First-principles data

formula & symmetry & functional & result \\
\hline
GeAs$_2$STe$_3$ & Imm2 & DFT (PBE) & unit-cell volume 389.3 Å³; number of formula units Z 2 \\
Na$_3$CuO$_2$ & Ibam & DFT (r2SCAN) & cell volume 322.6 Å³; number of formula units Z 4 \\
CuAl$_3$P$_2$Se$_2$ & P$\bar{4}$m2 & hybrid DFT (HSE06) & unit cell volume (8 atoms) 169.6 Å³ \\
CaAuSb & P6$_3$mc & DFT-LDA & unit-cell volume 137.5 Å³; number of atoms in the cell 6 \\
cubic zirconium mononitride & - & PET-OMAD-S (machine-learned potential) & unit cell volume (8 atoms) 94.22 Å³ \\
Zr$_6$AlGa$_2$N$_3$ & C2/m & PET-MAD-S 1.6 (machine-learned potential) & unit cell volume 388.5 Å³; number of atoms in the cell 24 \\
WCSi & I4mm & MACE-MPA-0 (machine-learned potential) & cell volume 74.52 Å³; number of atoms in the cell 6 \\
K$_4$Cu$_4$OCl$_{10}$ & C2/c & DFT (r2SCAN) & unit cell volume (76 atoms) 1891 Å³ \\
In$_4$SbBi$_3$ & P$\bar{4}$3m & rev-vdW-DF2 & volume of the unit cell 307.4 Å³; number of formula units Z 1 \\
Hf$_2$Mo$_3$N$_5$ & R$\bar{3}$m & DFT (PBEsol) & unit cell volume (hexagonal axes, 30 atoms) 313.7 Å³ \\
titania (TiO$_2$) & C2/c & DFT (PBE) & conventional cell volume 594.1 Å³; number of atoms in the cell 24; volume per atom 24.75 Å³ \\
BeSiB$_2$N$_4$ & Pmn2$_1$ & hybrid DFT (HSE06) & volume of the conventional unit cell 111.7 Å³; number of formula units Z 2 \\
Co$_3$NP & Cmcm & MACE-MPA-0 (machine-learned potential) & unit cell volume 190.3 Å³; number of atoms in the cell 20; volume per atom 9.513 Å³ \\
Ge$_4$Si$_9$C & Cm & HISS & conventional cell volume (Z = 2) 526.6 Å³; volume per atom 18.81 Å³ \\
ScInAl$_2$O$_6$ & P$\bar{3}$m1 & DFT (PBEsol) & unit cell volume 106.1 Å³; number of formula units Z 1; volume per atom 10.61 Å³ \\
HfMo$_3$Se$_2$Te$_6$ & P3m1 & rev-vdW-DF2 & unit cell volume (12 atoms) 300.9 Å³ \\
MgZn$_4$O$_5$ & I$\bar{4}$ & hybrid DFT (HSE06) & unit-cell volume 238.0 Å³; number of formula units Z 2; volume per atom 11.90 Å³ \\
VPd$_2$ & Immm & DFT (PBEsol) & cell volume 83.10 Å³; number of atoms in the cell 6; volume per atom 13.85 Å³ \\
BaFeGa3 & Pm-3m & DFT (r2SCAN) & unit cell volume 106.2 Å³; number of atoms in the cell 5 \\
Pb4SSeTe2 & Cmmm & PET-OMat-S (machine-learned potential) & unit cell volume 515.6 Å³; number of atoms in the cell 16; volume per atom 32.22 Å³ \\
AlBP$_2$ & C2/m & DFT (PBE) & cell volume (16 atoms) 254.0 Å³ \\
Ce$_2$ThS$_5$ & Pnma & DFT (r2SCAN) & unit-cell volume 766.4 Å³; number of formula units Z 4; volume per atom 23.95 Å³ \\
Ni5O6 & Cm & r2SCAN+U+rVV10 & volume of the unit cell (44 atoms) 399.5 Å³ \\
delta′-niobium mononitride & P6$_3$/mmc & DFT (PBE) & cell volume (Z = 2) 43.63 Å³ \\